{"formula": "Zr₄C₂BiSb", "sg": "P6̄m2, no. 187", "xc": "r2SCAN", "plasma frequency [eV]": 4.88, "vF,rms [×10⁵ m/s]": 5.93, "resistivity–mean free path product (ρλ) [×10⁻¹⁶ Ω m²]": 13.0, "smallest intraband plasma frequency [eV]": 2.98, "maximum plasma frequency [eV]": 5.60, "ρ × λ (best axis) [×10⁻¹⁶ Ω m²]": 9.84}
{"formula": "Zn₂RuZr₃", "sg": "P4/mmm, no. 123", "xc": "r2SCAN", "remark": "metallic, and in good metals electrons carry most of the heat", "bulk-to-shear modulus ratio": 2.33, "speed of sound (longitudinal) [km s⁻¹]": 5.23, "transverse speed of sound [km s⁻¹]": 2.73, "Debye-averaged speed of sound [km s⁻¹]": 3.05, "T_Debye [K]": 347, "minimum lattice contribution to the thermal conductivity [W/mK]": 0.87}
{"formula": "ScInN2", "sg": "I41/amd", "case": "at 10 GPa", "xc": "BLYP", "calculated energy gap [eV]": 1.70}
{"formula": "Ni₄La₃Si₄", "sg": "Immm, no. 71", "xc": "r2SCAN", "lightness (L*)": 72, "color coordinate a*": 1, "color parameter b*": 2, "C*ab": 2}
{"formula": "IrLiSe₂", "sg": "P3̄m1, no. 164", "xc": "PBEsol", "remark": "doubtful", "static dielectric constant κ": 20.1}
{"formula": "amorphous Al53Ti47 oxide", "xc": "r²SCAN+rVV10", "remark": "a learned potential made the glass; this method failed its lab check; its conductivities tend to be low", "kAF (T = 600 K) [W/mK]": 1.60}
{"formula": "Y2VO5", "sg": "Pnma", "case": "temperature: 300", "xc": "r2SCAN", "Γ_4ph/Γ_total of heat-carrying phonons at 300 K (r2SCAN, BTE) [%]": 3.2, "cutoff MFP giving half of the total lattice thermal conductivity at 300 K by the BTE with the r2SCAN meta-GGA [nm]": 64.5}
{"formula": "Sc₄AsS₃", "sg": "Cmmm, no. 65", "xc": "r2SCAN", "magnetic moment per atom [μB per atom]": 0.00}
{"formula": "SrCs₂I₂Cl₂", "sg": "I4/mmm, no. 139", "xc": "r²SCAN+rVV10", "energy above the convex hull [meV per atom]": 22, "crystal binding energy relative to isolated atoms [eV atom⁻¹]": 3.55, "crystallographic density Dx [g/cc]": 3.73, "spin-orbit-corrected formation energy per atom [eV atom⁻¹]": -2.256}
{"formula": "UCa₂H₈", "sg": "Immm, no. 71", "xc": "HSE06", "calculated energy gap [eV]": 2.25}
{"formula": "C₆H₃ClN₂O₅", "sg": "P2₁, no. 4", "xc": "r²SCAN+rVV10", "EFG Vzz (Cl) [×10²¹ V/m²]": 36.9, "η of the EFG at Cl": 0.12, "absolute value of eQV_zz/h at the chlorine nucleus [MHz]": 72.8, "highest zero-field quadrupole resonance frequency of the Cl nuclei [MHz]": 36.5}
{"formula": "Sr6Sb2ON", "sg": "Fm-3m", "xc": "r²SCAN+rVV10", "average net Bader charge per Sr atom [e]": 1.33, "average net Bader charge per Sb atom [e]": -2.21, "average net Bader charge per O atom [e]": -1.56, "average net Bader charge per N atom [e]": -2.01}
{"formula": "MoTiF₆", "sg": "C2/m, no. 12", "xc": "r²SCAN+U", "remark": "has imaginary modes; without LO-TO splitting", "maximum zone-center phonon frequency (no LO-TO splitting) [1/cm]": 652}
{"formula": "GaMnGe", "sg": "P4/nmm, no. 129", "case": "-1.2% (100) biaxial strain", "xc": "PET-OMat-S (machine-learned potential)", "remark": "without LO-TO splitting", "maximum zone-center phonon frequency (no LO-TO splitting) [1/cm]": 270}
{"formula": "C8H10O4", "sg": "P-1", "xc": "r²SCAN+rVV10 shifted to the HSE06 gap", "long-wavelength limit of the optical refractive index n∞": 1.76, "high-frequency relative permittivity": 3.10, "refractive index n (λ = 589 nm)": 1.85, "double refraction at long wavelengths": 0.607, "double refraction for 589 nm light": 0.792, "absorption threshold for vertical transitions at α = 1 μm⁻¹ [eV]": 3.42}
{"formula": "orthorhombic TaLaO₄", "case": "+3% (100) biaxial strain", "xc": "HSE06+BSE", "remark": "doubtful", "exciton binding energy (lowest direct state) [eV]": 0.475, "lowest optically allowed excitonic transition energy [eV]": 4.920, "BSE refractive index at 589 nm": 2.208}
{"formula": "NpIn₃Na₄S₈", "sg": "R3̄m, no. 166", "xc": "r2SCAN", "ΔHf [eV atom⁻¹]": -1.28}
{"formula": "(001)-oriented Ba₂Si₃O₈ surface", "sg": "P2₁/c, no. 14", "case": "O-terminated, with Ba, 2 O, BaSi, O, 2 O, Si, 2 O, Si, Si, 2 O, Si, 2 O, O, BaSi and O beneath, from the bulk band edges", "xc": "r2SCAN", "surface ionization energy [eV]": 5.65}
{"formula": "beta-Si₃N₄", "sg": "P6₃/m, no. 176", "case": "Ti-P pair (Ti_Si–P_Si)", "xc": "HSE06", "net magnetic moment of the defect with charge +1 [μB]": 0, "net magnetic moment of the defect with charge 0 [μB]": 1, "net magnetic moment of the defect with charge -2 [μB]": 1}
{"formula": "Na₂Se₃", "sg": "Pnma, no. 62", "case": "Se-site F, growth environment most conducive to this defect, lattice site 4c (0.25, 0.25, 0.84)", "xc": "r²SCAN with HSE06 band edges", "formation energy (charge +1, Fermi level at VBM) [eV]": 1.40, "formation energy (charge 0, Fermi level at VBM) [eV]": 1.73, "formation energy (charge -1, Fermi level at VBM) [eV]": 2.05}
{"formula": "ZnRbSbI₆", "sg": "P312, no. 149", "xc": "SCAN+rVV10", "cell volume per atom [Å3/atom]": 43.6}
{"formula": "Co₇Li₁₆Cs₁₆BO₃₂", "sg": "P1, no. 1", "xc": "HSE06", "ΔHf [eV atom⁻¹]": -1.53}
{"formula": "Lu₂Si₂O₇", "sg": "Fd3̄m, no. 227", "xc": "r2SCAN", "softest optical mode frequency at q = 0 (negative if unstable) [1/cm]": 43.44, "⟨ε∞⟩": 3.817, "mean long-wavelength refractive index": 1.954, "birefringence Δn (ne − no)": 0.000, "observed": "Lu2Si2O7 (C2/m): refractive index = 1.74 (Ce-doped)"}
{"formula": "Al₂BeS₄", "sg": "I4̄2m, no. 121", "xc": "r²SCAN shifted to the HSE06 gap", "long-wavelength limit of the optical refractive index n∞": 2.17, "high-frequency relative permittivity": 4.73, "refractive index n (λ = 589 nm)": 2.24, "double refraction at long wavelengths": 0.020, "double refraction for 589 nm light": 0.023, "Abbe number": 27}